compound	space group	system	theory	remark	result	measured
Ta5VSe4	Cmmm	-	vdW-DF-C09	doubtful: it includes the strain energy of another functional's geometry	formation energy from the elements -0.48 eV per atom	-
K$_3$B$_3$O$_4$(OH)$_4$·2H$_2$O	Cmc2$_1$, #36	-	HSE06	-	computed E$_g$^dir 6.55 eV; computed band gap including spin-orbit coupling 6.52 eV	-
R-3m CuGaO2(01-12) on C2/c Ba2ZnO3(001)	-	-	r²SCAN+rVV10	-	work of separation 1.10 J m-2; d$_{min}$ (film–substrate) 1.84 Å; interface dipole potential step ΔV 1.75 eV	-
CaPtCuGa$_2$	I$\bar{4}$m2, #119	-	r2SCAN	-	unscreened Drude plasma energy 6.07 eV; smallest principal Drude plasma energy ħω_p 5.55 eV; lowest volume plasmon energy E$_p$ 13.72 eV; −Re(ε)/Im(ε) at a wavelength of 633 nm 1.4; solar absorptance α$_s$ (opaque) 27 %; fraction of daylight transmitted by a 10-nm-thick film 43 %	-
ZrTiV$_2$Pd$_{12}$	I4/mmm, #139	-	LDA	doubtful: the average over energy may be far from the value at the Fermi level itself, and can even change the other way	spin polarisation in the vicinity of the Fermi level 66.93 %	-
Nb$_4$MoRu$_3$	Pmmm, #47	-	r2SCAN	-	ρλ product along the least favorable axis 16.2 ×10⁻¹⁶ Ω m²; transport spin polarisation 1 %	-
anorpiment (As$_2$S$_3$)	-	-	r²SCAN+rVV10 and r²SCAN	-	dimensionless Fröhlich coupling strength for electrons 0.718; electron polaron binding energy 25 meV; polaron mass for electrons 0.94 m_0; hole Fröhlich parameter α$_h$ 0.909; polaron binding energy for holes 31 meV; polaron mass for holes 1.6 m_0	-
Y3TaO7	Cmcm	(110) surface, ending in half a plane of O over 2 O and Y, from the bulk band edges	r2SCAN	-	E$_{vac}$ − E$_{VBM}$ 6.25 eV	-
C$_2$H$_8$Br$_2$Si$_2$	Pbca, #61	-	r²SCAN+rVV10	-	effective hole mass parallel to a 3.5 m_0; m*$_h$,b 4.2 m_0; hole effective mass along c 7.1 m_0	-
Au$_2$Ag$_3$	P2/m, #10	-	r2SCAN	-	volume per atom 17.4 Å3/atom	-
Fm-3m TiN(100) on Pm-3m MgPd(100), fit 3	-	-	r²SCAN+rVV10	-	work of separation 1.88 J m-2; d$_{min}$ (film–substrate) 2.20 Å; contact potential difference Φ(TiN) − Φ(MgPd) -1.73 eV	-
Ca$_4$Fe$_9$O$_{17}$	P1, #1	-	r²SCAN+U	-	formation energy from the elements -2.13 eV per atom	-
Tl$_2$Fe$_3$S$_4$	Ibam, #72	-	r2SCAN	-	electron effective mass 4.10 m_0	-
Sc4SbTe4	C2/m	neutral Te vacancy (5-fold site), 27-atom cell	HSE06	-	density of electronic states g(E) within roughly 0.4 eV on either side of the Fermi level 0.328 states/eV per atom	-
TiFe$_2$In(110) surface	P4/mmm, #123	8.5 Å film	PBEsol	doubtful	density of electronic states g(E) within roughly 0.2 eV on either side of the Fermi level 0.931 states/eV per atom; spin polarisation in the vicinity of the Fermi level -27.90 %; highest spin magnetic moment among all atomic sites 1.873 Bohr magnetons	-
Sc2RuPt3Si4	P-4m2	-	r2SCAN	-	Fermi-level density of states g(E$_F$) in the presence of SOC 0.33 per eV per atom; E$_{coh}$ with spin-orbit coupling 5.83 eV per atom	-
SrTa$_2$O$_6$	C2/m, #12	at 300 K	r2SCAN	-	κ$_{ph}$ ∥ a 6.1 W m-1 K-1; κ$_L$ along b 11 W m-1 K-1; LTC along the c-axis 4.2 W m-1 K-1	-
beta-CaB$_4$O$_7$	-	Be on the B site, site 4b at 0.25 0.82 0.02	r²SCAN with HSE06 band edges	further charges may be stable	emission linewidth at 300 K for electron capture by the 0 charge state 0.94 eV	-
Sc$_4$Rh$_3$Ag	P4/mmm, #123	-	r2SCAN	-	average QTAIM charge of Sc 1.56 e; average QTAIM charge of Rh -1.68 e; average QTAIM charge of Ag -1.20 e	-
V$_4$AuC$_2$S	P$\bar{6}$m2, #187	-	r2SCAN	-	hyperbolic bandwidth 0.00 eV; average imaginary part of the interband relative permittivity (800–2500 nm) 51	-
CuWO$_4$	P$\bar{1}$, #2	-	r2SCAN	-	elastic tensor component C$_{44}$ 47.4 GPa; elastic tensor component C$_{55}$ 34.0 GPa; elastic tensor component C$_{66}$ 40.3 GPa; elastic tensor component C$_{14}$ -5.3 GPa; elastic tensor component C$_{15}$ 10.6 GPa; elastic tensor component C$_{16}$ 9.2 GPa	-
WN$_2$	Fd$\bar{3}$m, #227	O on the N site	r²SCAN with HSE06 band edges	further charges may be stable	trap level E$_t$ − E$_v$ (0/+) 1.37 eV; trap depth E$_c$ − E$_t$ (0/+) 0.00 eV	-
Y$_2$IrSi	Amm2, #38	-	r2SCAN	-	formation energy from the elements -0.93 eV per atom	-
EuPd2P2	I4/mmm	-	r2SCAN	-	magnetization M 0.00 μB/atom	-
Hf$_{0.9}$Y$_{0.1}$O$_{1.95}$/GaN stack	-	-	r²SCAN with hybrid band edges	a learned potential made the glass	hole barrier height 1.116 eV	-
Sb$_2$Te$_3$	P$\bar{3}$m1, #164	temperature: 300, bands: hse06, carriers: holes, doping: 19	AMSET without the carriers' screening of phonons (r²SCAN's bands fitted to HSE06's, with spin-orbit coupling)	-	p-type carrier mobility at 300 K computed with AMSET 735 cm²/Vs; AMSET hole mobility along the second-best axis at 300 K 950 cm²/Vs; fraction of hole scattering due to polar phonons in the pure crystal at 300 K 96 %; polar optical phonon scattering rate of holes in the pure crystal at 300 K 18.0 per ps; μ$_p$ from AMSET at 300 K and 10¹⁹ holes/cm³ 296 cm²/Vs; AMSET-predicted p-type electrical conductivity at a carrier density of 10¹⁹ cm⁻³ and T = 300 K 475 S/cm	Sb2Te3 (R-3m): hole mobility = 270 cm²/(V s) (300 K)
Na$_6$OSe$_2$	P$\bar{3}$m1, #164	-	SCAN+rVV10	doubtful: the cell isn't fully relaxed	volume per atom 19.5 Å3/atom	-
La2Rh	Pnma	-	r2SCAN	-	reflectance at 450 nm 49 %; reflectance at 550 nm 51 %; reflectance at 633 nm 52 %; reflectance at 650 nm 51 %	-
CaV$_4$O$_4$(PO$_4$)$_4$	P$\bar{1}$, #2	-	r²SCAN+U	-	m$_h$* at 16° from [1$\bar{1}$1] 6.3 m_0	-
Zr$_6$Sb$_2$As	Amm2, #38	-	r2SCAN	-	As 4s electron count per atom (filled states) 1.4; band center ε_4s − E$_F$ of occupied As states -12.29 eV; As 4p electron count per atom (filled states) 3.6; band center ε_4p − E$_F$ of occupied As states -4.48 eV	-
Pd$_3$CuGa	Cmcm, #63	-	r2SCAN	-	volume-normalized absorption cross section of a small nanosphere in water (400–700 nm) 22 μm²/μm³; volume-normalized absorption cross section of a small nanosphere in water (700–1350 nm) 5.0 μm²/μm³	-
ZnTe	R$\bar{3}$m, #166	-	r²SCAN+rVV10	-	computed E$_g$^dir 1.25 eV; computed band gap including spin-orbit coupling 1.00 eV	ZnTe (F-43m): band gap = 2.2 eV (approximate), band gap = 2.3 eV (bulk)